{"formula": "FeSbO3", "sg": "R3m", "xc": "r2SCAN+U", "degree of spin polarisation of a current flowing in the best direction [%]": 0.0, "max. AM spin splitting [eV]": 0.00, "average AM spin splitting [eV]": 0.000}
{"formula": "Li2Fe3SbO8", "sg": "Cc", "xc": "r2SCAN+U", "degree of spin polarisation of a current flowing in the best direction [%]": 0.0, "max. AM spin splitting [eV]": 0.00, "average AM spin splitting [eV]": 0.000, "energy by which the lowest altermagnetic ordering is favored over its best non-AM competitor [meV per magnetic atom]": -0.4}
{"formula": "CrMnCl4", "sg": "Fdd2", "xc": "r2SCAN+U", "degree of spin polarisation of a current flowing in the best direction [%]": 0.0, "max. AM spin splitting [eV]": 0.00, "average AM spin splitting [eV]": 0.000, "energy by which the lowest altermagnetic ordering is favored over its best non-AM competitor [meV per magnetic atom]": -1.6}
{"formula": "Nb4CsBr11", "sg": "Pmma", "xc": "r2SCAN+rVV10", "degree of spin polarisation of a current flowing in the best direction [%]": 0.0, "max. AM spin splitting [eV]": 0.00, "average AM spin splitting [eV]": 0.000}
{"formula": "CsCr2F6", "sg": "Imma", "xc": "r2SCAN+rVV10", "degree of spin polarisation of a current flowing in the best direction [%]": 0.0, "max. AM spin splitting [eV]": 0.00, "average AM spin splitting [eV]": 0.000, "energy by which the lowest altermagnetic ordering is favored over its best non-AM competitor [meV per magnetic atom]": -23.3}